Calculated properties

GaInLi2Se4 (space group I-4) by PBEsol+D3(BJ) → cell volume V 377.6 Å³, number of formula units Z 2
wurtzite BeO (space group P63mc) by DFT-PBEsol → unit cell volume (Z = 2) 27.56 Å³
Nb5Zr4 (space group P-3m1) by DFT-r2SCAN → conventional cell volume 180.9 Å³, number of formula units Z 1
AlBCu2S4 (space group Pc) by r²SCAN+rVV10 → conventional cell volume (16 atoms) 256.3 Å³
Au3Lu (space group Pmmn) by PET-OMat-S (machine-learned potential) → cell volume (Z = 2) 154.6 Å³
CaGa2SiZn (space group Imm2) by PET-OMat-S (machine-learned potential) → cell volume V (Z = 2) 195.8 Å³
Cu2PdSe4W (space group P-42m) by DFT-r2SCAN → cell volume (Z = 1) 183.0 Å³, volume per atom 22.87 Å³
LiClO4 (space group Pnma) by optB86b-vdW → unit cell volume (Z = 4) 283.9 Å³
Ag3SbTe3 (space group R-3) by r²SCAN+rVV10 → conventional cell volume (hexagonal axes, Z = 6) 1140 Å³, volume per atom 27.15 Å³
AlFeO3 (space group C2/m) by r²SCAN+U → unit cell volume 406.0 Å³, number of atoms in the cell 40
Cd5SSeTe3 (space group R3m) by SCAN+rVV10 → cell volume (hexagonal axes) 935.7 Å³, number of atoms in the cell 30, volume per atom 31.19 Å³
Cd7MgTe8 (space group P3m1) by PET-OMat-S (machine-learned potential) → unit cell volume 577.7 Å³, number of formula units Z 1, volume per atom 36.11 Å³